First-principles data

Q: What does r²SCAN + spin-orbit coupling give for positive charge carriers (holes) in Rh2ThB2C [I4/mmm] (remark: The undoped crystal's own electrons and holes change the coefficient by 10 μV/K or more up to 10²¹ per cm³ at 300 K, up to 10²¹ at 600 K and up to 10²¹ at 900 K, and the second set's often at heavier doping and lower temperature too. Those values, of which some even have their sign reversed, hang on the overlap, and on giving electrons and holes the same relaxation time. r2SCAN can close a real gap)?
A: The maximum power factor divided by relaxation time at 300 K is 0.069 ×10¹⁰ W/(m K² s).

Q: What does r²SCAN+rVV10 give for C10H8MnN6O4S2 [P-1]?
A: The elastic stiffness constant C44 is 7.1 GPa, the elastic stiffness constant C55 is 7.3 GPa, the elastic stiffness constant C66 is 9.2 GPa, the elastic stiffness constant C14 is -2.0 GPa, the elastic stiffness constant C15 is 0.1 GPa and the elastic stiffness constant C16 is -2.2 GPa.

Task: estimate the r²SCAN result for Ca3ScHf2P6 (calcium scandium hafnium phosphide) [C2/m].
Answer: small-sphere absorption in water over the 400–700 nm range 19 μm²/μm³ and small-sphere absorption in water over the 700–1350 nm range 5.9 μm²/μm³

Task: estimate the r²SCAN+U result for Eu2CrO3 [Immm].
Answer: mean Bader atomic volume of europium 16.9 Å^3, mean Bader atomic volume of chromium 12.9 Å^3 and mean Bader atomic volume of oxygen 12.8 Å^3

Q: What does r²SCAN+U give for FeLaGe2O7 [P2_1/c]?
A: The pressure coefficient of the band gap dE_g/dP is 6.7 meV/GPa, the calculated band gap volume deformation potential is -0.89 eV, the calculated derivative of the smallest direct gap with respect to ln V is -0.74 eV, the d ln M/d ln V is 0.02 and the K is 133 GPa.

Task: estimate the HSE06 result for CsBeVO4 (cesium beryllium vanadium oxide) [Pnma].
Answer: calculated minimum direct band gap 4.84 eV and calculated band-gap energy (incl. SOC) 4.84 eV

Q: What does r²SCAN give for Sc6HfS8 (scandium hafnium sulfide) [Fm-3m]?
A: The position of the reflectivity dip is 470 nm and the minimum reflectance of the dip is 4 %.

Task: estimate the r²SCAN+U result for PbCrAsO6 [P312].
Answer: magnitude of the Cr spin magnetic moment with spin-orbit coupling 1.15 μ_B

Q: What does r²SCAN give for the Sc-Cu-Zn compound Sc2Cu2Zn [Immm]?
A: The reflectivity at 450 nm is 45 %, the reflectivity at 550 nm is 56 %, the reflectivity at 633 nm is 65 % and the reflectivity at 650 nm is 66 %.

Q: What does r²SCAN give for Sc2Pt4GaSi3 (scandium platinum gallium silicide) [P-4m2]?
A: The density of states at the Fermi energy including spin-orbit interaction is 0.48 per eV per atom.

Q: What does r²SCAN give for BaFeAgP (barium iron silver phosphide) [P4/nmm]?
A: The maximum integrated spin magnetization within an atomic sphere is 2.52 μ_B.

Q: What does r²SCAN give for Ba3Ag4Al2 [C2/m]?
A: The modulus of rigidity (G) is 11.3 GPa, the Young's modulus E is 30.4 GPa, the ν is 0.35, the density is 5.63 g/cm3, the K is 33.0 GPa and the universal anisotropy index A^U is 2.3.

Task: estimate the r²SCAN with HSE06 band edges result for the point defect Y_Sr in strontium selenite [P2_1/m].
Answer: unpaired-electron count n_unp at a net charge of +1 0.00, unpaired-electron count n_unp at a net charge of 0 1 and unpaired-electron count n_unp at a net charge of -1 0.00

Task: estimate the r²SCAN result for the Sr-Cd-Sn compound SrCdSn [P6_3mc].
Answer: ΔHf -0.63 eV per atom

Task: estimate the r²SCAN result for RaSnF6 [R-3].
Answer: lowest zone-center optical phonon frequency (negative if imaginary) 86.41 1/cm, ⟨ε∞⟩ 2.325, polarization-averaged long-wavelength refractive index 1.525 and Δn (ne − no) 0.028

Task: estimate the r²SCAN result for PbCdUO6 (lead cadmium uranium oxide) [P312].
Answer: density 8.73 g/cm3, formation energy with respect to competing phases 88 meV/atom and atomisation energy per atom 4.94 eV per atom